First-principles data

| compound | symmetry | theory | result |
|---|---|---|---|
| Ba₂AuSe₂Br | R3̄m | DFT-PBEsol | volume of the unit cell (hexagonal axes) 679.5 Å³; number of atoms in the cell 18 |
| Hf₅NbRu₆ | Immm | PET-MAD-S 1.6 (machine-learned potential) | volume of the unit cell 404.3 Å³; number of atoms in the cell 24; volume per atom 16.84 Å³ |
| MoZnB₄ | Immm | hybrid DFT (HSE06) | volume of the unit cell 105.3 Å³; number of formula units Z 2; volume per atom 8.774 Å³ |
| lithium niobate-type MgTiO₃ | - | rigid-ion Morse (force field) | volume of the unit cell (hexagonal axes) 308.5 Å³; number of formula units Z 6 |
| osbornite (TiN) | - | DFT-PBEsol | volume of the unit cell (8 atoms) 74.64 Å³; volume per atom 9.330 Å³ |
| CsMn₃O₆ | Cm | DFT (r2SCAN) | volume of the unit cell (Z = 2) 308.2 Å³ |
| HgZnSi₂O₆ | P3m1 | OFR2 | volume of the unit cell 105.2 Å³; number of formula units Z 1 |
| Rb₂Ra₂O₃ | C2/m | r²SCAN+D4 | volume of the unit cell 375.9 Å³; number of formula units Z 2; volume per atom 26.85 Å³ |